Calculated properties

| formula | symmetry | functional | mean electron effective mass [electron masses] |
|---|---|---|---|
| Ta3SBr7 | #8 | r²SCAN+rVV10 | 3.00 |